Calculated properties

| Crystal | Space group | Method | Fixed-lattice el-ph contribution to dE_g/dT at 300 K [meV/K] | Electron-phonon zero-point renormalization of the band gap (fixed lattice) [meV] | Fixed-lattice el-ph ΔEg(300 K) including ZPR [meV] |
|---|---|---|---|---|---|
| chalcopyrite GaAs₀.₅P₀.₅ | I4̄2d | r2SCAN | -0.30 | -49 | -113 |
| Mg2TeS | I-42d | r2SCAN | -1.10 | -204 | -435 |
| Cs₃H₅Mg | I4/mcm | r2SCAN | -0.55 | -437 | -535 |